First-principles data

Rh₄Ni₃Mn (space group Pmma) by DFT-r2SCAN => principal EFG component V_zz at the Mn site -0.91 ×10²¹ V/m², quadrupole asymmetry parameter for manganese 0.41, Mn NQCC (absolute value) 7.30 MHz, highest ν_NQR(Mn) 2.12 MHz
Pt3Cd2 (space group P-3m1) by DFT-HSE06 => ΔH_f -0.23 eV/atom
IrSbS₄ (space group C2/m) by r2SCAN+rVV10 => Bader volume averaged over Ir sites 15.6 Å³, Bader volume averaged over Sb sites 15.7 Å³, Bader volume averaged over S sites 23.4 Å³
Am2ClF6 (space group C2/m) by DFT-r2SCAN => theoretical electronic band gap E_g with SOC included 0.00 eV
TiTaP₃O₁₂ (space group R3c), at a temperature of 300 K by DFT-r2SCAN => κ-weighted median phonon speed 2.4 km/s
goethite (FeO₂H), (001) slab, terminated by H over half a plane of O, half a plane of O and Fe by r2SCAN+U => surface relaxation Δz of the outer H atoms (relative to the slab center, outward positive) -0.02 Å
ordered Cd₀.₂₅Zn₀.₇₅Te (space group P4̄3m), cadmium vacancy, defect formation energy minimized over growth conditions by r2SCAN+rVV10 with HSE06 band edges => ΔH_f (E_F = E_VBM + E_g/2) 0.53 eV
TaCo2Cu (space group P4/mmm) by DFT-r2SCAN => absolute local spin moment on Co including SOC 0.52 Bohr magnetons